First-principles data

- tetragonal Be1 Cd1 Se2 [I-42d, tetragonal], neutral beryllium vacancy, 32-atom cell, from the pure elements: MACE-MPA-0 (machine-learned potential) E_form 2.12 eV
- rhombohedral Cu6 Pt1 [R-3m, rhombohedral], neutral platinum-on-copper antisite (site 2 of 3), 28-atom cell, Cu-rich: SG4 (remark: doubtful: it includes the strain energy of another functional's geometry) E_form 0.26 eV
- Heusler Ru2MnGa [Fm-3m, cubic], neutral gallium vacancy, Ga-rich: r2SCAN (remark: ends as Ru on Ga's site beside a vacancy of Ru) E_form 3.73 eV
- cubic Ga1 In7 P8 [F-43m, cubic], neutral phosphorus vacancy, site 16e at 0.88 0.88 0.88, P-rich: r2SCAN+rVV10 E_form 2.91 eV
- HfTi4Se8Te2 [P-3m1], neutral Te interstitial, 45-atom cell, from the pure elements: PET-MAD-S 1.6 (machine-learned potential) (remark: doubtful: it includes the strain energy of another functional's geometry) E_form 2.56 eV
- monoclinic Ni1 O5 Se2 [C2/c, monoclinic], neutral oxygen vacancy (site 2 of 3), 32-atom cell, from the pure elements: r2SCAN E_form 2.83 eV
- orthorhombic Cu3 Sb1 Se4 [Pmn2_1, orthorhombic], neutral copper vacancy, Cu-rich: r2SCAN E_form 0.36 eV
- cubic Ge6 Ir7 Ti4 [Im-3m, cubic], neutral germanium-on-iridium antisite (6-fold site), 34-atom cell, from the pure elements: AM05 (remark: doubtful: it includes the strain energy of another functional's geometry) E_form 4.46 eV
- γ′-Ni3Al [Pm-3m], neutral Al vacancy, Al-rich: r2SCAN E_form 3.66 eV
- hexagonal Hg1 I2 Mg1 [P6_3/mmc, hexagonal], neutral mercury vacancy, 32-atom cell, from the pure elements: PBEsol E_form -0.32 eV
- tetragonal As1 Nb1 [I4_1md, tetragonal], neutral arsenic vacancy, As-rich: r2SCAN E_form 4.35 eV
- cubic Co2 S4 Zn1 [Fd-3m, cubic], neutral zinc vacancy, Zn-rich: r2SCAN E_form 3.06 eV
- InAlAs2 [R3m], neutral In vacancy, In-rich: r2SCAN+rVV10 E_form 3.65 eV
- tetragonal Ba1 Mn4 P4 Y1 [P4/mmm, tetragonal], neutral phosphorus vacancy (4-fold site), 40-atom cell, from the pure elements: r2SCAN E_form 3.29 eV
- tetragonal Br3 Ca1 Sb1 Sr2 [P4/mmm, tetragonal], neutral strontium-on-calcium antisite, 28-atom cell, from the pure elements: r2SCAN E_form -0.29 eV
- monoclinic Al5 As5 In1 Sb1 [Cm, monoclinic], neutral hydrogen interstitial, 36-atom cell, from the pure elements: PBEsol E_form 1.11 eV
- hexagonal Ni12 P7 Zr2 [P-6, hexagonal], neutral zirconium vacancy, site 1d at 1/3 2/3 0.5, Zr-rich: r2SCAN E_form 3.05 eV
- tetragonal Fe3 O12 Ru1 Sr4 [P4/mmm, tetragonal], neutral strontium vacancy, 40-atom cell, from the pure elements: r2SCAN E_form 8.56 eV
- Sm3Si2O6Cl5 [C2/m], neutral Si vacancy, Si-rich: r2SCAN E_form 12.99 eV
- monoclinic Fe2 K4 O5 [P2_1/c, monoclinic], neutral oxygen vacancy, O-rich: r2SCAN+U E_form 3.83 eV
- monoclinic Cu5 Si1 [Cm, monoclinic], neutral silicon-on-copper antisite (site 3 of 5), 36-atom cell, Cu-rich: MS-B86bl (remark: doubtful: it includes the strain energy of another functional's geometry) E_form 0.34 eV
- Ta2NbC3 [P-3m1], neutral Nb vacancy, 48-atom cell, from the pure elements: optB88-vdW (remark: doubtful: it includes the strain energy of another functional's geometry) E_form 4.23 eV
- Mg2TeO5 [C2/c], neutral Mg-on-Te antisite, 48-atom cell, from the pure elements: PBEsol E_form 4.16 eV
- NbWMo2Se8 [Cm], neutral Se vacancy (site 4 of 8), 24-atom cell, from the pure elements: HSE06 (remark: doubtful: it includes the strain energy of another functional's geometry) E_form 3.39 eV